formula  space group  theory  remark  result
bismuth iron indium oxide (BiFeIn₂O₆)  R3  r²SCAN+U  -  vib. entropy (50 K) 18 J/(mol K); vib. entropy (100 K) 62 J/(mol K); vib. entropy (200 K) 154 J/(mol K); vib. entropy (298 K) 229 J/(mol K); vib. entropy (600 K) 385 J/(mol K); vib. entropy (1000 K) 509 J/(mol K)
Tl₂B₂Se₇  C2/c  r²SCAN+rVV10  -  vib. entropy (50 K) 95 J/(mol K); vib. entropy (100 K) 192 J/(mol K); vib. entropy (200 K) 329 J/(mol K); vib. entropy (298 K) 421 J/(mol K); vib. entropy (600 K) 600 J/(mol K); vib. entropy (1000 K) 736 J/(mol K)
LaRuSiO₅  C2/c  PET-OMat, harmonic, at constant volume, on a structure that the potential relaxed and DFT didn't  -  constant-volume heat capacity C_V at 298 K (MLIP, harmonic approximation) 146.4 J/(mol K)
Sr3RuO6  P21/c  r2SCAN  -  energy above the convex hull 25 meV per atom; E_coh 5.20 eV/atom; DOS at the Fermi level 0.36 per eV per atom; bare Sommerfeld coefficient 8.5 mJ/(mol K²); ρ_calc 5.25 g/cm^3
Y₄AsTe₃  Cmmm  r²SCAN+rVV10  -  energy above the convex hull 18 meV per atom; E_coh 5.16 eV/atom; DOS at the Fermi level 0.42 per eV per atom; bare Sommerfeld coefficient 7.84 mJ/(mol K²); ρ_calc 6.05 g/cm^3; formation enthalpy with spin-orbit coupling -1.658 eV/atom
La2Mn12P7  P-6  r2SCAN  -  energy above the convex hull 24 meV per atom; E_coh 4.07 eV/atom; DOS at the Fermi level 0.55 per eV per atom; bare Sommerfeld coefficient 27.1 mJ/(mol K²); ρ_calc 6.06 g/cm^3
CuZn(OH)₃Cl  P2₁/m  r²SCAN+rVV10  -  vib. entropy (50 K) 14.4 J/(mol K); vib. entropy (100 K) 45.9 J/(mol K); vib. entropy (200 K) 107.1 J/(mol K); vib. entropy (298 K) 159.3 J/(mol K); vib. entropy (600 K) 273.6 J/(mol K); vib. entropy (1000 K) 369.9 J/(mol K)
Zr₇₆Cu₂₄ amorphous alloy  -  r2SCAN  a learned potential made the glass  DOS at the Fermi level 1 per eV per atom; Sommerfeld parameter γ without mass enhancement 2.9 ×10⁻⁴ k_B/K per atom